Calculated properties

| Crystal | Space group | System | Functional | Remark | Result |
|---|---|---|---|---|---|
| beta-technetium trichloride (TcCl3) | - | - | r²SCAN+rVV10 | - | phonon contribution to the entropy (T = 50 K) 10.0 J/(mol K); phonon contribution to the entropy (T = 100 K) 32.8 J/(mol K); phonon contribution to the entropy (T = 200 K) 78.8 J/(mol K); phonon contribution to the entropy (T = 298 K) 112.8 J/(mol K); phonon contribution to the entropy (T = 600 K) 178.8 J/(mol K); phonon contribution to the entropy (T = 1000 K) 228.8 J/(mol K) |
| VRb2Se5 | C2 | (001) slab, 14.8 Å thick film | PBEsol+DMFT | not the ground state | electronic specific heat coefficient 14.360 mJ/(mol K²) |
| Cs3NpO4(OH)2·3H2O | C2/c | - | DFT (r2SCAN) | - | phonon contribution to the entropy (T = 50 K) 80 J/(mol K); phonon contribution to the entropy (T = 100 K) 183 J/(mol K); phonon contribution to the entropy (T = 200 K) 342 J/(mol K); phonon contribution to the entropy (T = 298 K) 462 J/(mol K); phonon contribution to the entropy (T = 600 K) 720 J/(mol K); phonon contribution to the entropy (T = 1000 K) 937 J/(mol K) |
| PdNiCa3 | P2_1/m | - | DFT (r2SCAN) | - | energy above the convex hull 35 meV/atom; cohesive energy per atom 3.34 eV per atom; density of states at the Fermi level 0.50 per eV per atom; band-structure Sommerfeld coefficient γ_band 5.85 mJ/(mol K²); ρ_calc 3.80 g/cm^3 |